First-principles data

With OFR2, we obtain for VSi [P2₁3] a cell volume (8 atoms) of 103.9 Å³. Calculations on KTlF2 [R-3m] with r2SCAN yield a unit-cell volume (hexagonal axes, 12 atoms) of 241.6 Å³. With r2SCAN, we obtain for CuPF₆ [Fm3̄m] a unit cell volume of 449.9 Å³ and a number of formula units Z of 4. With MACE-MPA-0 (machine-learned potential), we obtain for Nb₃W₂Mo₄ [P3̄m1] a unit-cell volume of 148.9 Å³, a number of atoms in the cell of 9 and a volume per atom of 16.55 Å³. Calculations on MgHf₂Au₃ [P4/mmm] with PBEsol yield a volume of the unit cell of 109.8 Å³ and a number of atoms in the cell of 6. Calculations on Bi₂S₃ [Pnma] with HSE06+D3 yield a volume of the unit cell of 472.6 Å³, a number of formula units Z of 4 and a volume per atom of 23.63 Å³. Calculations on CuZnGeSi₂As₅ [P1] with HSE06 yield a conventional cell volume (Z = 1) of 214.8 Å³. With r2SCAN+rVV10, we obtain for Cs4BrCl3 [Cmmm] a unit cell volume (16 atoms) of 685.9 Å³.